Crystal, Symmetry, Functional, Result
Ga3AsSb2, Imm2, MACE-MPA-0 (machine-learned potential), unit cell volume (Z = 2) 332.5 Å³
AlCuCoTi, P4mm, SCAN, unit cell volume (Z = 1) 50.34 Å³; volume per atom 12.59 Å³